formula & space group & method & result \\
\hline
Tb$_{2}$BiO$_{2}$ & #139 & r²SCAN & electric field gradient (EFG) V$_{zz}$ at bismuth nuclei -81.9 ×10²¹ V/m²; asymmetry parameter of the electric field gradient at Bi 0.00; absolute value of eQV_zz/h at the bismuth nucleus 836 MHz; Bi NQR frequency ν$_{NQR}$ (highest line) 139 MHz; electric field gradient (EFG) V$_{zz}$ at oxygen nuclei 0.99 ×10²¹ V/m²; asymmetry parameter of the electric field gradient at O 0.00 \\
La$_{2}$SF$_{4}$ & #166 & r²SCAN & electric field gradient (EFG) V$_{zz}$ at lanthanum nuclei 7.71 ×10²¹ V/m²; asymmetry parameter of the electric field gradient at La 0.00; absolute value of eQV_zz/h at the lanthanum nucleus 38.4 MHz; La NQR frequency ν$_{NQR}$ (highest line) 8.23 MHz; electric field gradient (EFG) V$_{zz}$ at sulfur nuclei -1.27 ×10²¹ V/m²; asymmetry parameter of the electric field gradient at S 0.00 \\
TaFeNiRu & #47 & r²SCAN & electric field gradient (EFG) V$_{zz}$ at tantalum nuclei -2.30 ×10²¹ V/m²; asymmetry parameter of the electric field gradient at Ta 0.57; absolute value of eQV_zz/h at the tantalum nucleus 177 MHz; Ta NQR frequency ν$_{NQR}$ (highest line) 36.6 MHz; electric field gradient (EFG) V$_{zz}$ at iron nuclei -5.52 ×10²¹ V/m²; asymmetry parameter of the electric field gradient at Fe 0.98 \\
ZnTaNbO$_{6}$ & #18 & r²SCAN & electric field gradient (EFG) V$_{zz}$ at tantalum nuclei 17.0 ×10²¹ V/m²; asymmetry parameter of the electric field gradient at Ta 0.45; absolute value of eQV_zz/h at the tantalum nucleus 1299 MHz; Ta NQR frequency ν$_{NQR}$ (highest line) 273 MHz; electric field gradient (EFG) V$_{zz}$ at niobium nuclei 7.39 ×10²¹ V/m²; asymmetry parameter of the electric field gradient at Nb 0.31 \\
Ho$_{3}$CuSnS$_{7}$ & #173 & r²SCAN & electric field gradient (EFG) V$_{zz}$ at copper nuclei 9.84 ×10²¹ V/m²; asymmetry parameter of the electric field gradient at Cu 0.00; absolute value of eQV_zz/h at the copper nucleus 52.3 MHz; Cu NQR frequency ν$_{NQR}$ (highest line) 26.2 MHz; electric field gradient (EFG) V$_{zz}$ at tin nuclei -3.41 ×10²¹ V/m²; asymmetry parameter of the electric field gradient at Sn 0.00 \\
CrVO4-type FeVO$_{4}$ & - & r2SCAN+U & electric field gradient (EFG) V$_{zz}$ at iron nuclei -3.04 ×10²¹ V/m²; asymmetry parameter of the electric field gradient at Fe 0.98; electric field gradient (EFG) V$_{zz}$ at vanadium nuclei 1.11 ×10²¹ V/m²; asymmetry parameter of the electric field gradient at V 0.41; absolute value of eQV_zz/h at the vanadium nucleus 1.40 MHz; V NQR frequency ν$_{NQR}$ (highest line) 0.295 MHz \\
CaSn$_{2}$O$_{2}$(PO$_{4}$)$_{2}$ & #70 & r²SCAN & electric field gradient (EFG) V$_{zz}$ at calcium nuclei 3.06 ×10²¹ V/m²; asymmetry parameter of the electric field gradient at Ca 0.41; absolute value of eQV_zz/h at the calcium nucleus 3.02 MHz; Ca NQR frequency ν$_{NQR}$ (highest line) 0.637 MHz; electric field gradient (EFG) V$_{zz}$ at tin nuclei -33.5 ×10²¹ V/m²; asymmetry parameter of the electric field gradient at Sn 0.19 \\
ordered AuI$_{0.75}$Cl$_{0.25}$ & #35 & r2SCAN+rVV10 & electric field gradient (EFG) V$_{zz}$ at chlorine nuclei -17.3 ×10²¹ V/m²; asymmetry parameter of the electric field gradient at Cl 0.37; absolute value of eQV_zz/h at the chlorine nucleus 34.3 MHz; Cl NQR frequency ν$_{NQR}$ (highest line) 17.5 MHz \\
Y5PTe5 & C2/m & r2SCAN+rVV10 & electric field gradient (EFG) V$_{zz}$ at phosphorus nuclei 2.56 ×10²¹ V/m²; asymmetry parameter of the electric field gradient at P 0.21 \\
Sc4NiAl12 & Im-3m & r²SCAN & electric field gradient (EFG) V$_{zz}$ at scandium nuclei 2.26 ×10²¹ V/m²; asymmetry parameter of the electric field gradient at Sc 0.00; absolute value of eQV_zz/h at the scandium nucleus 12.0 MHz; Sc NQR frequency ν$_{NQR}$ (highest line) 2.57 MHz; electric field gradient (EFG) V$_{zz}$ at nickel nuclei 0.00 ×10²¹ V/m² \\
ZrMnGa & Imma & r²SCAN & electric field gradient (EFG) V$_{zz}$ at zirconium nuclei 3.74 ×10²¹ V/m²; asymmetry parameter of the electric field gradient at Zr 0.84; absolute value of eQV_zz/h at the zirconium nucleus 15.9 MHz; Zr NQR frequency ν$_{NQR}$ (highest line) 4.32 MHz; electric field gradient (EFG) V$_{zz}$ at manganese nuclei 2.66 ×10²¹ V/m²; asymmetry parameter of the electric field gradient at Mn 0.73 \\
SrCa$_{2}$Au$_{3}$ & #65 & r²SCAN & electric field gradient (EFG) V$_{zz}$ at strontium nuclei 2.03 ×10²¹ V/m²; asymmetry parameter of the electric field gradient at Sr 0.33; absolute value of eQV_zz/h at the strontium nucleus 15.0 MHz; Sr NQR frequency ν$_{NQR}$ (highest line) 2.47 MHz; electric field gradient (EFG) V$_{zz}$ at calcium nuclei -0.50 ×10²¹ V/m²; asymmetry parameter of the electric field gradient at Ca 0.40 \\
Sr2MgGeN & P4/mmm & r²SCAN & electric field gradient (EFG) V$_{zz}$ at nitrogen nuclei 2.16 ×10²¹ V/m²; asymmetry parameter of the electric field gradient at N 0.00; absolute value of eQV_zz/h at the nitrogen nucleus 1.07 MHz; N NQR frequency ν$_{NQR}$ (highest line) 0.800 MHz \\
CsNa$_{2}$LiH$_{4}$ & #63 & r²SCAN & electric field gradient (EFG) V$_{zz}$ at cesium nuclei 8.86 ×10²¹ V/m²; asymmetry parameter of the electric field gradient at Cs 0.05; absolute value of eQV_zz/h at the cesium nucleus 0.734 MHz; Cs NQR frequency ν$_{NQR}$ (highest line) 0.157 MHz; electric field gradient (EFG) V$_{zz}$ at sodium nuclei 0.092 ×10²¹ V/m²; asymmetry parameter of the electric field gradient at Na 0.36 \\
Ta$_{2}$CoP & #38 & r²SCAN & electric field gradient (EFG) V$_{zz}$ at cobalt nuclei -0.79 ×10²¹ V/m²; asymmetry parameter of the electric field gradient at Co 0.15; absolute value of eQV_zz/h at the cobalt nucleus 8.04 MHz; Co NQR frequency ν$_{NQR}$ (highest line) 1.72 MHz; electric field gradient (EFG) V$_{zz}$ at phosphorus nuclei -1.49 ×10²¹ V/m²; asymmetry parameter of the electric field gradient at P 0.44 \\
InCr(BO$_{3}$)$_{2}$ & #148 & r2SCAN+U & electric field gradient (EFG) V$_{zz}$ at indium nuclei -3.89 ×10²¹ V/m²; asymmetry parameter of the electric field gradient at In 0.00; absolute value of eQV_zz/h at the indium nucleus 72.6 MHz; In NQR frequency ν$_{NQR}$ (highest line) 12.1 MHz; electric field gradient (EFG) V$_{zz}$ at chromium nuclei -0.91 ×10²¹ V/m²; asymmetry parameter of the electric field gradient at Cr 0.00 \\
CsSrPS$_{4}$ & #11 & r2SCAN+rVV10 & electric field gradient (EFG) V$_{zz}$ at cesium nuclei 6.03 ×10²¹ V/m²; asymmetry parameter of the electric field gradient at Cs 0.89; absolute value of eQV_zz/h at the cesium nucleus 0.500 MHz; Cs NQR frequency ν$_{NQR}$ (highest line) 0.098 MHz; electric field gradient (EFG) V$_{zz}$ at strontium nuclei -3.92 ×10²¹ V/m²; asymmetry parameter of the electric field gradient at Sr 0.62 \\
SrRhPtSi$_{2}$ & #119 & r²SCAN & electric field gradient (EFG) V$_{zz}$ at strontium nuclei -2.75 ×10²¹ V/m²; asymmetry parameter of the electric field gradient at Sr 0.00; absolute value of eQV_zz/h at the strontium nucleus 20.3 MHz; Sr NQR frequency ν$_{NQR}$ (highest line) 3.38 MHz; electric field gradient (EFG) V$_{zz}$ at rhodium nuclei -3.85 ×10²¹ V/m²; asymmetry parameter of the electric field gradient at Rh 0.00 \\
Ba$_{3}$Zn$_{2}$In$_{2}$Sn$_{4}$ & #164 & r²SCAN & electric field gradient (EFG) V$_{zz}$ at zinc nuclei 9.28 ×10²¹ V/m²; asymmetry parameter of the electric field gradient at Zn 0.00; absolute value of eQV_zz/h at the zinc nucleus 27.4 MHz; Zn NQR frequency ν$_{NQR}$ (highest line) 8.21 MHz; electric field gradient (EFG) V$_{zz}$ at indium nuclei 4.56 ×10²¹ V/m²; asymmetry parameter of the electric field gradient at In 0.00 \\
Ti$_{3}$CoPd$_{2}$ & #123 & r²SCAN & electric field gradient (EFG) V$_{zz}$ at cobalt nuclei 0.42 ×10²¹ V/m²; asymmetry parameter of the electric field gradient at Co 0.00; absolute value of eQV_zz/h at the cobalt nucleus 4.27 MHz; Co NQR frequency ν$_{NQR}$ (highest line) 0.916 MHz; electric field gradient (EFG) V$_{zz}$ at palladium nuclei -2.89 ×10²¹ V/m²; asymmetry parameter of the electric field gradient at Pd 0.00 \\
Mn$_{2}$Pd$_{4}$GaSb & #166 & r²SCAN & electric field gradient (EFG) V$_{zz}$ at manganese nuclei 0.94 ×10²¹ V/m²; asymmetry parameter of the electric field gradient at Mn 0.00; absolute value of eQV_zz/h at the manganese nucleus 7.53 MHz; Mn NQR frequency ν$_{NQR}$ (highest line) 2.26 MHz; electric field gradient (EFG) V$_{zz}$ at gallium nuclei -1.11 ×10²¹ V/m²; asymmetry parameter of the electric field gradient at Ga 0.00 \\
Ca2Au7Ga & P-4m2 & r²SCAN & electric field gradient (EFG) V$_{zz}$ at calcium nuclei 2.69 ×10²¹ V/m²; asymmetry parameter of the electric field gradient at Ca 0.20; absolute value of eQV_zz/h at the calcium nucleus 2.65 MHz; Ca NQR frequency ν$_{NQR}$ (highest line) 0.566 MHz; electric field gradient (EFG) V$_{zz}$ at gallium nuclei -1.63 ×10²¹ V/m²; asymmetry parameter of the electric field gradient at Ga 0.00 \\
Ba$_{2}$AuGeSi$_{2}$ & #69 & r²SCAN & electric field gradient (EFG) V$_{zz}$ at germanium nuclei -5.09 ×10²¹ V/m²; asymmetry parameter of the electric field gradient at Ge 0.88; absolute value of eQV_zz/h at the germanium nucleus 24.1 MHz; Ge NQR frequency ν$_{NQR}$ (highest line) 3.76 MHz; electric field gradient (EFG) V$_{zz}$ at silicon nuclei 2.01 ×10²¹ V/m² \\
ordered CsI$_{0.75}$Cl$_{0.25}$ & #65 & r2SCAN+rVV10 & electric field gradient (EFG) V$_{zz}$ at chlorine nuclei 0.36 ×10²¹ V/m²; asymmetry parameter of the electric field gradient at Cl 0.69; absolute value of eQV_zz/h at the chlorine nucleus 0.713 MHz; Cl NQR frequency ν$_{NQR}$ (highest line) 0.383 MHz \\